Simulation summary

Within r²SCAN, Zr2Ru [No. 164] is found to have a volume of the unit cell (6 atoms) of 112.7 Å³ and a volume per atom of 18.78 Å³.

B2 MgLi [Pm-3m] was studied in HSE, where its unit cell volume equals 40.46 Å³ and its number of formula units Z equals 1.

BaCaZr2O6 [No. 38] was studied in SevenNet-0 (machine-learned potential), where its unit cell volume equals 301.1 Å³ and its number of formula units Z equals 2.

Ni5Te4 [No. 87] was studied in r²SCAN, where its volume of the unit cell (Z = 2) equals 327.6 Å³.

SrLaIr [No. 63] was studied in r²SCAN, where its unit-cell volume equals 399.3 Å³, its number of formula units Z equals 4 and its volume per atom equals 33.27 Å³.

CaInGe [No. 156] was studied in BEEF-vdW, where its unit cell volume (3 atoms) equals 81.79 Å³.

ZnSiO2(OH)2 [C2] was studied in r2SCAN+D4, where its volume of the conventional unit cell equals 161.1 Å³ and its number of formula units Z equals 2.

Y3ScIn4 [P4/mmm] was studied in GGA-PBEsol, where its unit cell volume (Z = 1) equals 195.9 Å³.

Within non-SCC DFTB (tight binding), orthorhombic tridymite (SiO2) [No. 20] is found to have a cell volume V of 333.7 Å³ and a number of formula units Z of 8.

Ag3O [No. 162] was studied in r2SCAN+rVV10, where its unit cell volume (Z = 2) equals 119.8 Å³.

Within optB86b-vdW, Ta4Rh3 [No. 191] is found to have a volume of the unit cell (Z = 1) of 113.2 Å³.

Within r²SCAN, Cu2Ga [P-3m1] is found to have a unit-cell volume of 74.92 Å³ and a number of atoms in the cell of 6.

Within r²SCAN, Y2C electride is found to have a cell volume (hexagonal axes) of 208.4 Å³ and a number of formula units Z of 3.

MgBe3Cd2Se6 [No. 1] was studied in HSE, where its unit-cell volume equals 263.4 Å³ and its number of atoms in the cell equals 12.

Within GGA-PBE, In5GaSb2As4 [Pm] is found to have a volume of the unit cell of 369.5 Å³, a number of atoms in the cell of 12 and a volume per atom of 30.79 Å³.

Within PET-MAD-S 1.6+D3(BJ) (machine-learned potential), AlSb is found to have a conventional cell volume of 232.8 Å³ and a number of atoms in the cell of 8.

Within r²SCAN, Cu5Sn [No. 10] is found to have a unit-cell volume of 78.87 Å³ and a number of atoms in the cell of 6.

Within r²SCAN, Pb3MoO6 [No. 12] is found to have a unit cell volume of 309.4 Å³, a number of formula units Z of 2 and a volume per atom of 15.47 Å³.

B1 ScSb was studied in r²SCAN, where its unit cell volume equals 203.6 Å³ and its number of atoms in the cell equals 8.

Within GGA-PBEsol, CsMg4As3 [No. 123] is found to have a cell volume (8 atoms) of 211.6 Å³.

Within r2SCAN+rVV10, LaGeO2(PO4) [No. 14] is found to have a unit cell volume (Z = 4) of 439.2 Å³ and a volume per atom of 12.20 Å³.

Within PET-OMat-S (machine-learned potential), TiV2NiSi2 [No. 166] is found to have a volume of the conventional unit cell (hexagonal axes, Z = 3) of 280.7 Å³.

Within r2SCAN+rVV10, Sc2MnAlBi [No. 187] is found to have a unit cell volume of 111.4 Å³, a number of formula units Z of 1 and a volume per atom of 22.28 Å³.

GdTeSe2O [No. 129] was studied in r²SCAN, where its unit cell volume (10 atoms) equals 226.4 Å³.

Within r2SCAN+U, MgAl4VO8 [No. 160] is found to have a unit cell volume (hexagonal axes, 42 atoms) of 402.8 Å³.

Within MACE-MPA-0 (machine-learned potential), CeCu2Ge2 [No. 139] is found to have a conventional cell volume of 176.7 Å³ and a number of formula units Z of 2.

MnNi [No. 166] was studied in GGA-PBEsol (remark: not the ground state; doubtful), where its volume of the unit cell (hexagonal axes) equals 61.69 Å³ and its number of atoms in the cell equals 6.

AgZr2 [No. 139] was studied in GGA-PBE, where its cell volume V (6 atoms) equals 128.9 Å³ and its volume per atom equals 21.48 Å³.

BaSnSb2O8 [No. 164] was studied in GGA-PBEsol, where its unit cell volume equals 213.5 Å³, its number of formula units Z equals 1 and its volume per atom equals 17.80 Å³.

Within HSE, Ga3PSb2 [No. 156] is found to have a unit cell volume (6 atoms) of 155.9 Å³.

Within r²SCAN, TiNb2TaC4 [P2/m] is found to have a unit cell volume (8 atoms) of 87.76 Å³.

Lu2AsBi [R-3m] was studied in GGA-PBEsol, where its unit cell volume (hexagonal axes, 12 atoms) equals 302.4 Å³ and its volume per atom equals 25.20 Å³.